First-principles data

C8H7N5O2 (P-1)
functional: r2SCAN+rVV10
shortest C–H distance: 1.08 angstrom
shortest O–N distance: 1.23 angstrom
shortest N–N distance: 1.31 angstrom
shortest C–N distance: 1.34 angstrom
shortest C–C distance: 1.38 angstrom

Mo<sub>3</sub>La<sub>2</sub>O<sub>12</sub> (C2/c), T = 300 K
functional: r2SCAN
heat-carrier mean free path (median): 8.8 nm
κ-weighted median phonon speed: 2.1 km/s
κ-weighted median phonon relaxation time: 4.0 ps

GaZn<sub>2</sub>AgSe<sub>4</sub> (I-42m), carriers: electrons
functional: PBEsol, with HSE06's band energies
electron mobility μ<sub>e</sub> along the most favorable axis, from full electron–phonon matrix elements: 1100 cm2/V·s
μ<sub>n</sub> in the basal plane of a hexagonal, trigonal or tetragonal structure: 1100 cm2/V·s
μ<sub>e</sub> ∥ c in a uniaxial crystal: 1000 cm2/V·s
product of the electron mobility and the 3/2 power of the relative DOS effective mass: 47 cm2/V·s
electron momentum scattering time: 80 fs
abs(S) at n<sub>e</sub> = 10¹⁸ cm⁻³ (same model): 210 μV/K

Y2Ni6B (Fm-3m)
functional: r2SCAN
imaginary part of the interband dielectric function at 3 eV: 14
imaginary part of the interband dielectric function at 5 eV: 6.1

Ga<sub>2</sub>PtMg<sub>2</sub> (C2/m)
functional: r2SCAN
elastic stiffness C46: 5.5 GPa

C (Fd-3m), Mg–Ge complex (Mg<sub>C</sub>–Ge<sub>C</sub>)
functional: r2SCAN
binding energy (positive means attraction) for Ge<sub>C</sub><sup>0</sup> + Mg<sub>C</sub><sup>+</sup> → (Ge<sub>C</sub>-Mg<sub>C</sub>)<sup>+</sup>: 1.91 eV
binding energy (positive means attraction) for Ge<sub>C</sub><sup>0</sup> + Mg<sub>C</sub><sup>0</sup> → (Ge<sub>C</sub>-Mg<sub>C</sub>)<sup>0</sup>: 2.60 eV
binding energy (positive means attraction) for Ge<sub>C</sub><sup>0</sup> + Mg<sub>C</sub><sup>-</sup> → (Ge<sub>C</sub>-Mg<sub>C</sub>)<sup>-</sup>: 0.39 eV
binding energy (positive means attraction) for Ge<sub>C</sub><sup>0</sup> + Mg<sub>C</sub><sup>2-</sup> → (Ge<sub>C</sub>-Mg<sub>C</sub>)<sup>2-</sup>: -1.47 eV

CuMgCa (I4mm)
functional: PBEsol
minimum optical phonon frequency ω<sub>min</sub> at the Γ point (imaginary modes negative): 138.6 1/cm
basal-plane ρ<sub>e</sub>-ph at 300 K: 13.90 uOhm cm
ρ<sub>c</sub> (phonon-limited, 300 K): 15.75 uOhm cm
dimensionless electron–phonon coupling λ<sub>el</sub>-ph: 0.322
electronic mean free path at T = 300 K: 9.322 nm

Ga<sub>2</sub>LiCsS<sub>4</sub> (I-4)
functional: r2SCAN+D3(BJ)
remark: doubtful
hole effective mass m<sub>h</sub>* harmonically averaged over directions: 1.192 m_0

non-crystalline As<sub>40</sub>Se<sub>40</sub>Te<sub>20</sub>
functional: r2SCAN+rVV10
remark: a learned potential made the glass
clamped-ion relative permittivity: 10.5
static relative permittivity: 16.0

ZnBiF<sub>6</sub> (P-31c)
functional: r2SCAN
ħω_p: 1.80 eV
Fermi velocity v<sub>F</sub> (rms): 2.24 ×10⁵ m/s
ρλ: 35.5 ×10⁻¹⁶ Ω m²
smallest intraband plasma frequency: 1.65 eV
largest principal plasma frequency: 2.08 eV
resistivity–mean free path product along the best axis: 26.6 ×10⁻¹⁶ Ω m²

In<sub>2</sub>Nb<sub>5</sub>Ti<sub>4</sub> (C2/m)
functional: r2SCAN
3d-projected local density of states at the Fermi level per eV per titanium atom: 1.03
4d-projected local density of states at the Fermi level per eV per niobium atom: 0.76
5s-projected local density of states at the Fermi level per eV per indium atom: 0.024
5p-projected local density of states at the Fermi level per eV per indium atom: 0.36

GaAgSr<sub>2</sub> (P4/mmm)
functional: MACE-MPA-0 (machine-learned potential)
atomic volume: 30.5 Å³/atom